DFT results

Task: estimate the DFT-LDA result for tetragonal ordered Zn₀.₅Cd₀.₅S (P4̄m2).
Answer: unit cell volume (4 atoms) 84.94 Å³

Q: What does r2SCAN+rVV10 give for trigonal Zr₂CHF (P3m1)?
A: The unit cell volume (5 atoms) is 60.05 Å³.